| Crystal | Space group | Theory | Remark | Result |
|---|---|---|---|---|
| rock-salt TiN | Fm-3m | r2SCAN | - | cell volume 76.24 Å³; number of atoms in the cell 8 |
| Ca1 Ga2 O4 | Pna21, No. 33 | PBE+D3 | - | volume of the unit cell (Z = 8) 737.5 Å³; volume per atom 13.17 Å³ |
| Cu2 Ga1 Mn1 | F-43m, No. 216 | PBEsol | - | cell volume 198.7 Å³; number of formula units Z 4; volume per atom 12.42 Å³ |
| I6 La1 Y1 | R3, No. 146 | PBE+D3(BJ) | - | conventional cell volume (hexagonal axes) 1046 Å³; number of formula units Z 3; volume per atom 43.58 Å³ |
| O6 Pb1 Si2 | C2/c, No. 15 | r2SCAN+rVV10 | - | unit-cell volume (Z = 4) 454.0 Å³ |
| Ag1 Ba1 Mg11 | C2/m, No. 12 | r2SCAN | - | volume of the unit cell 637.5 Å³; number of atoms in the cell 26; volume per atom 24.52 Å³ |
| alpha-Zn2V2O7 | C2/c | PBEsol | - | cell volume V 583.0 Å³; number of formula units Z 4 |
| As1 Na3 Se3 | R3c, No. 161 | r2SCAN | - | unit cell volume (hexagonal axes, 42 atoms) 1051 Å³; volume per atom 25.03 Å³ |
| Ga2 Pd1 Zr1 | Pnma, No. 62 | r2SCAN | - | unit cell volume 266.7 Å³; number of formula units Z 4; volume per atom 16.67 Å³ |
| AgI3 | R-3m | GFN1-xTB (tight binding) | - | conventional cell volume (hexagonal axes) 459.8 Å³; number of formula units Z 3 |
| IrCo2Pt | I-4m2 | SevenNet-l3i5 (machine-learned potential) | - | volume of the conventional unit cell (8 atoms) 104.3 Å³ |
| PbAuBr3 | P21/c | r2SCAN+rVV10 | - | unit-cell volume 600.6 Å³; number of atoms in the cell 20 |
| Ge1 Mn2 Rh3 | P-3m1, No. 164 | r2SCAN | - | volume of the conventional unit cell 82.75 Å³; number of atoms in the cell 6; volume per atom 13.79 Å³ |
| LuNi5 | P6/mmm | PBEsol | - | volume of the conventional unit cell 76.50 Å³; number of formula units Z 1 |
| Au4Al | P213 | PBEsol | - | unit cell volume (20 atoms) 331.7 Å³; volume per atom 16.59 Å³ |
| Ga1 N2 Sc1 | R3m, No. 160 | TM | doubtful: the cell isn't fully relaxed | volume of the conventional unit cell (hexagonal axes) 311.4 Å³; number of formula units Z 6; volume per atom 12.97 Å³ |
| Sn3Si4Ge7 | R3m | GFN1-xTB (tight binding) | - | volume of the conventional unit cell (hexagonal axes) 1059 Å³; number of formula units Z 3; volume per atom 25.21 Å³ |
| Cd1 La2 O2 Se2 | P42/nmc, No. 137 | PBE | - | conventional cell volume 316.5 Å³; number of formula units Z 2; volume per atom 22.61 Å³ |
| N3 Y1 Zn3 | P63/mmc, No. 194 | HSE06 | - | cell volume (Z = 2) 172.9 Å³; volume per atom 12.35 Å³ |
| C1 Si1 | P-6m2, No. 187 | r2SCAN | - | unit cell volume 17.95 Å³; number of atoms in the cell 2; volume per atom 8.974 Å³ |
| Co3 Ir1 Si4 | R3, No. 146 | PBE | - | conventional cell volume (hexagonal axes) 279.2 Å³; number of atoms in the cell 24 |
| Ba1 Cu1 Ga1 Ge2 | I-4m2, No. 119 | r2SCAN+SOC | - | cell volume (Z = 2) 211.1 Å³ |
| Ce2O2S | P-3m1 | HSE06 | - | unit cell volume (5 atoms) 95.06 Å³ |
| Ti10CdIn | C2/m | PET-OMAD-S (machine-learned potential) | doubtful: it relaxed to a cell whose proportions differ from the given one's by over 8% | volume of the unit cell (24 atoms) 411.1 Å³ |